First-principles data

Ca2Pd6Sb (C2/m), 121Sb nuclear gamma resonance (NGR) spectrum; r²SCAN; isomer shift against InSb (Sb): 2.10 mm/s; quadrupole coupling (Sb): 5.43 mm/s; field gradient Vzz (Sb): -12.4 ×10²¹ V/m²; field gradient's asymmetry (Sb): 0.43
Zr2Ni2SnSb (I-42d), 121Sb nuclear gamma resonance (NGR) spectrum; r²SCAN; isomer shift against InSb (Sb): 2.71 mm/s; quadrupole coupling (Sb): -0.57 mm/s; field gradient Vzz (Sb): 1.30 ×10²¹ V/m²; field gradient's asymmetry (Sb): 0.00
La3SbN (P63/mmc), 121Sb nuclear gamma resonance (NGR) spectrum; r2SCAN+rVV10; isomer shift against InSb (Sb): 1.52 mm/s; quadrupole coupling (Sb): 0.38 mm/s; field gradient Vzz (Sb): -0.86 ×10²¹ V/m²; field gradient's asymmetry (Sb): 0.00
Ba2InSbAs (P21/m), 121Sb Mössbauer spectrum; r2SCAN+rVV10; isomer shift against InSb (Sb): 0.32 mm/s; quadrupole coupling (Sb): 7.60 mm/s; field gradient Vzz (Sb): -17.3 ×10²¹ V/m²; field gradient's asymmetry (Sb): 0.67
TlSbF4 (P21/c), 121Sb nuclear gamma resonance (NGR) spectrum; r²SCAN; isomer shift against InSb (Sb): -6.41 mm/s; quadrupole coupling (Sb): 14.48 mm/s; field gradient Vzz (Sb): -33.0 ×10²¹ V/m²; field gradient's asymmetry (Sb): 0.14
Zr6SbN (R-3), 121Sb nuclear gamma resonance (NGR) spectrum; r²SCAN; isomer shift against InSb (Sb): 2.46 mm/s; quadrupole coupling (Sb): -2.90 mm/s; field gradient Vzz (Sb): 6.62 ×10²¹ V/m²; field gradient's asymmetry (Sb): 0.00
Ta6IrSb (Pm-3), 121Sb Mössbauer spectrum; r²SCAN; isomer shift against InSb (Sb): 3.49 mm/s; quadrupole coupling (Sb): 0.00 mm/s
beta-Cu3Sb, 121Sb nuclear gamma resonance (NGR) spectrum; r²SCAN; isomer shift against InSb (Sb): 0.65 mm/s; quadrupole coupling (Sb): 0.00 mm/s
Cs2KSb2Cl9 (P-3m1), 121Sb nuclear gamma resonance (NGR) spectrum; r2SCAN+rVV10; isomer shift against InSb (Sb): -9.58 mm/s; quadrupole coupling (Sb): 2.04 mm/s; field gradient Vzz (Sb): -4.66 ×10²¹ V/m²; field gradient's asymmetry (Sb): 0.00
PuSbOSe2 (P4/nmm), 121Sb Mössbauer spectrum; r2SCAN+rVV10; isomer shift against InSb (Sb): -5.57 mm/s; quadrupole coupling (Sb): 0.80 mm/s
BaSr2SbN (P4/mmm), 121Sb nuclear gamma resonance (NGR) spectrum; r2SCAN+rVV10; isomer shift against InSb (Sb): 1.43 mm/s; quadrupole coupling (Sb): -3.85 mm/s; field gradient Vzz (Sb): 8.77 ×10²¹ V/m²; field gradient's asymmetry (Sb): 0.00
CsSb4F13 (I-4), 121Sb nuclear gamma resonance (NGR) spectrum; r²SCAN; isomer shift against InSb (Sb): -6.48 mm/s; quadrupole coupling (Sb): 16.39 mm/s; field gradient Vzz (Sb): -37.4 ×10²¹ V/m²; field gradient's asymmetry (Sb): 0.13
CaPt2SnSb (P21/m), 121Sb nuclear gamma resonance (NGR) spectrum; r²SCAN; isomer shift against InSb (Sb): 1.62 mm/s; quadrupole coupling (Sb): -1.29 mm/s; field gradient Vzz (Sb): 2.95 ×10²¹ V/m²; field gradient's asymmetry (Sb): 0.31
CuSbTe2 (Pnma), 121Sb nuclear gamma resonance (NGR) spectrum; r2SCAN+rVV10; isomer shift against InSb (Sb): -4.80 mm/s; quadrupole coupling (Sb): 7.09 mm/s; field gradient Vzz (Sb): -16.2 ×10²¹ V/m²; field gradient's asymmetry (Sb): 0.15
La2Rh4Sn3Sb (P-4m2), 121Sb nuclear gamma resonance (NGR) spectrum; r²SCAN; isomer shift against InSb (Sb): 1.86 mm/s; quadrupole coupling (Sb): 5.78 mm/s; field gradient Vzz (Sb): -13.2 ×10²¹ V/m²; field gradient's asymmetry (Sb): 0.00
LaPd4Sb2 (P42/mnm), 121Sb Mössbauer spectrum; r²SCAN; isomer shift against InSb (Sb): 1.58 mm/s; quadrupole coupling (Sb): 8.08 mm/s; field gradient Vzz (Sb): -18.4 ×10²¹ V/m²; field gradient's asymmetry (Sb): 0.77
Y5Ag2Sb (I4/mcm), 121Sb nuclear gamma resonance (NGR) spectrum; r²SCAN; isomer shift against InSb (Sb): 1.70 mm/s; quadrupole coupling (Sb): 1.67 mm/s; field gradient Vzz (Sb): -3.81 ×10²¹ V/m²; field gradient's asymmetry (Sb): 0.00
Pd9In2Sb (P4/mmm), 121Sb nuclear gamma resonance (NGR) spectrum; r²SCAN; isomer shift against InSb (Sb): 0.31 mm/s; quadrupole coupling (Sb): -0.28 mm/s; field gradient Vzz (Sb): 0.64 ×10²¹ V/m²; field gradient's asymmetry (Sb): 0.00
HfZr2Sb2 (P4/mbm), 121Sb Mössbauer spectrum; r²SCAN; isomer shift against InSb (Sb): 2.01 mm/s; quadrupole coupling (Sb): -2.75 mm/s; field gradient Vzz (Sb): 6.27 ×10²¹ V/m²; field gradient's asymmetry (Sb): 0.31
Cs2CaMgSb2 (P-4m2), 121Sb nuclear gamma resonance (NGR) spectrum; r2SCAN+rVV10; isomer shift against InSb (Sb): 1.12 mm/s; quadrupole coupling (Sb): 7.53 mm/s; field gradient Vzz (Sb): -17.2 ×10²¹ V/m²; field gradient's asymmetry (Sb): 0.70
Sc6SbP2Se3 (C2/m), 121Sb nuclear gamma resonance (NGR) spectrum; r²SCAN; isomer shift against InSb (Sb): 1.45 mm/s; quadrupole coupling (Sb): 0.68 mm/s; field gradient Vzz (Sb): -1.55 ×10²¹ V/m²; field gradient's asymmetry (Sb): 0.09
RbSbH2Br8 (P-1), 121Sb Mössbauer spectrum; r2SCAN+rVV10; isomer shift against InSb (Sb): 2.74 mm/s; quadrupole coupling (Sb): -1.19 mm/s; field gradient Vzz (Sb): 2.72 ×10²¹ V/m²; field gradient's asymmetry (Sb): 0.52
Cu4Sb (I4/m), 121Sb nuclear gamma resonance (NGR) spectrum; r²SCAN; isomer shift against InSb (Sb): 0.78 mm/s; quadrupole coupling (Sb): 1.54 mm/s; field gradient Vzz (Sb): -3.50 ×10²¹ V/m²; field gradient's asymmetry (Sb): 0.00
marcasite-type RuSb2, 121Sb nuclear gamma resonance (NGR) spectrum; r²SCAN; isomer shift against InSb (Sb): -0.04 mm/s; quadrupole coupling (Sb): 11.04 mm/s; field gradient Vzz (Sb): -25.2 ×10²¹ V/m²; field gradient's asymmetry (Sb): 0.67
Sr4SbP2 (I-42d), 121Sb nuclear gamma resonance (NGR) spectrum; r2SCAN+rVV10; isomer shift against InSb (Sb): 0.98 mm/s; quadrupole coupling (Sb): -2.32 mm/s; field gradient Vzz (Sb): 5.29 ×10²¹ V/m²; field gradient's asymmetry (Sb): 0.00
Pt7CuBi2Sb2 (I4/mmm), 121Sb nuclear gamma resonance (NGR) spectrum; r²SCAN; isomer shift against InSb (Sb): 0.42 mm/s; quadrupole coupling (Sb): 7.65 mm/s; field gradient Vzz (Sb): -17.4 ×10²¹ V/m²; field gradient's asymmetry (Sb): 0.00
SbAs3 (R3m), 121Sb Mössbauer spectrum; r2SCAN+rVV10; isomer shift against InSb (Sb): -2.82 mm/s; quadrupole coupling (Sb): 4.03 mm/s; field gradient Vzz (Sb): -9.20 ×10²¹ V/m²; field gradient's asymmetry (Sb): 0.00
MnSb2O6Se (C2/c), 121Sb Mössbauer spectrum; r²SCAN; isomer shift against InSb (Sb): -5.04 mm/s; quadrupole coupling (Sb): 14.77 mm/s; field gradient Vzz (Sb): -33.7 ×10²¹ V/m²; field gradient's asymmetry (Sb): 0.27
CuPtSbO6 (C2/c), 121Sb nuclear gamma resonance (NGR) spectrum; r²SCAN; isomer shift against InSb (Sb): 6.52 mm/s; quadrupole coupling (Sb): -3.73 mm/s; field gradient Vzz (Sb): 8.51 ×10²¹ V/m²; field gradient's asymmetry (Sb): 0.02
Ti4NiSb2 (I4/mcm), 121Sb Mössbauer spectrum; r²SCAN; isomer shift against InSb (Sb): 1.22 mm/s; quadrupole coupling (Sb): 1.67 mm/s; field gradient Vzz (Sb): -3.81 ×10²¹ V/m²; field gradient's asymmetry (Sb): 0.43
Na3Ba2SrBiSb2 (Amm2), 121Sb nuclear gamma resonance (NGR) spectrum; r2SCAN+rVV10; isomer shift against InSb (Sb): 1.31 mm/s; quadrupole coupling (Sb): -1.35 mm/s; field gradient Vzz (Sb): 3.09 ×10²¹ V/m²; field gradient's asymmetry (Sb): 0.96
Ta6Mo5Sb (Immm), 121Sb nuclear gamma resonance (NGR) spectrum; r²SCAN; isomer shift against InSb (Sb): 2.95 mm/s; quadrupole coupling (Sb): -1.94 mm/s; field gradient Vzz (Sb): 4.42 ×10²¹ V/m²; field gradient's asymmetry (Sb): 0.59